| formula | space group | method | result |
|---|---|---|---|
| Ge3C | P3m1 | PET-MAD-S 1.6 (machine-learned potential) | conventional cell volume 68.11 Å³; number of formula units Z 1; volume per atom 17.03 Å³ |
| fcc cobalt | - | PBE | cell volume V (4 atoms) 43.58 Å³ |
| SiN2 | Pa-3 | MACE-MPA-0+D3(BJ) (machine-learned potential) | volume of the conventional unit cell 86.98 Å³; number of atoms in the cell 12 |
| niobium vanadium nitride (NbVN2) | Pmm2 | SCAN | unit cell volume (4 atoms) 39.31 Å³ |
| Ge2SiC2 | C2/m | PET-OMAD-S (machine-learned potential) | unit cell volume (20 atoms) 266.2 Å³ |
| ordered Mo0.5W0.5Ni4 | P4/m | PBEsol | unit cell volume (10 atoms) 112.5 Å³; volume per atom 11.25 Å³ |
| SnPH2I | Immm | optB86b-vdW | unit cell volume (20 atoms) 488.0 Å³ |
| Mg4PbP2Sb2 | P4/mmm | r²SCAN | unit-cell volume 241.5 Å³; number of atoms in the cell 9; volume per atom 26.83 Å³ |
| ordered GaP0.5As0.5 | P3m1 | PET-OMat-S+D3(BJ) (machine-learned potential) | unit cell volume (4 atoms) 86.12 Å³ |
| Pb15Zr16TeO48 | Cm | HSE06 | unit-cell volume 2312 Å³; number of formula units Z 2 |
| strontium fluoride (SrF2) | P63mc | r²SCAN | volume of the conventional unit cell 95.10 Å³; number of atoms in the cell 6 |
| barium palladium sulfide (Ba2PdS) | R-3m | HSE06 | unit-cell volume (hexagonal axes, 12 atoms) 407.1 Å³ |
| TaW2SiGe | Pmc21 | r²SCAN | unit-cell volume 306.7 Å³; number of atoms in the cell 20 |
| praseodymium sesquioxide (Pr2O3) | R-3c | r²SCAN | unit-cell volume (hexagonal axes, Z = 6) 514.8 Å³; volume per atom 17.16 Å³ |
| intermetallic Lu2NiAg | P4/mmm | r²SCAN | unit cell volume 79.56 Å³; number of formula units Z 1; volume per atom 19.89 Å³ |
| ordered Al0.75Ga0.25Sb0.5As0.5 | Fmm2 | MACE-MPA-0 (machine-learned potential) | volume of the conventional unit cell 846.5 Å³; number of atoms in the cell 32; volume per atom 26.45 Å³ |